Simulation summary

Calculations on SnSiO3 (space group Pm-3m, No. 221) with DFT (PBE) yield a bulk elastic modulus of 203 GPa.

With DFT (r2SCAN), we obtain for SrCa3O4 (space group R-3m) a calculated density of 3.87 g/cm³, a formation energy with respect to competing phases of 21 meV/atom and an E_coh of 5.56 eV per atom.

With r²SCAN+rVV10, we obtain for AcGeN (space group C2/m, No. 12) a formation energy from the elements of -0.9 eV per atom.

With DFT (PBE), we obtain for Cu2CdZn2O5 (space group R3m, No. 160) a theoretical band gap of 0.0 eV.

Calculations on GaAl2P2As (space group I-4m2, No. 119) with DFT (PBE) yield a polycrystalline shear wave velocity of 3.693 km s⁻¹ and a θ_D^el of 436.3 K.

With r²SCAN+rVV10, we obtain for KNb(BO3)2 (space group R-3) a calculated density of 3.40 g/cm³, a formation energy with respect to competing phases of 31 meV/atom and an E_coh of 6.45 eV per atom.

Calculations on Hf3O4F4 (space group Cmmm, No. 65) with hybrid DFT (HSE06) yield a theoretical band gap of 6.0 eV.

With DFT (PBE), we obtain for LaRh3 (space group Pm-3m, No. 221) a total magnetic moment per atom of 0.0 μB/atom.

With DFT (PBE), we obtain for NaAuF4 (space group I4/mcm) a bulk elastic modulus of 27 GPa.

With PBE+SOC, we obtain for HgF2 (space group Fm-3m) (at 6 GPa) an orientationally averaged effective hole mass (harmonic average) of 2.132 m_0.

Calculations on ZrTi2VGe4 (space group Pmmm, No. 47) with DFT (PBE) yield a theoretical band gap of 0.0 eV.

Calculations on KAg2TaS4 (space group I-42m, No. 121) with hybrid DFT (HSE06) yield a theoretical band gap of 1.6 eV.

With VASP (PBE), we obtain for C-doped GaN an energy level above the valence-band maximum (VBM) of 0.4524 eV, a h⁺ capture barrier of 0.0951 eV, a log10 of the hole-capture rate coefficient of -5.49 cm³/s and a temperature of the DLTS peak of 198 K.

With DFT (PBEsol), we obtain for BeCdSSe (space group P3m1) an elastic tensor component C13 of 42.73 GPa, an elastic tensor component C33 of 160.6 GPa, an elastic tensor component C44 of 23.39 GPa, a VRH Poisson's ratio of 0.323, a polycrystalline longitudinal elastic wave velocity v_l of 4.537 km s⁻¹ and a polycrystalline shear wave velocity of 2.322 km s⁻¹.

Calculations on HO–Si(O)(O)–Si–CH3 dimers at −1% strain with DFT (PBE) yield a strain and steric energy penalty of 0.61 eV per dimer and an ionization energy E_I of 4.14 eV.

With DFT (r2SCAN), we obtain for Na3H2(BH4) (space group Cc) a shear modulus of 7.6 GPa and a tensile modulus of 19.7 GPa.